First-principles data

## HgAgCr4Se8 in F-43m, cubic
PET-OMat-S (machine-learned potential) results
longitudinal speed of sound in a polycrystal: 3.834 km/s
transverse speed of sound in a polycrystal: 1.786 km/s
elastic Debye temperature: 212.2 K

## CoRhMnHf in F-43m, cubic
PET-OMat-S (machine-learned potential) results
longitudinal speed of sound in a polycrystal: 4.627 km/s
transverse speed of sound in a polycrystal: 2.430 km/s
elastic Debye temperature: 328.8 K

## Ba3GeO5 in P-43m, cubic
MACE-MPA-0 (machine-learned potential) results
longitudinal speed of sound in a polycrystal: 4.394 km/s
transverse speed of sound in a polycrystal: 2.175 km/s
elastic Debye temperature: 267.7 K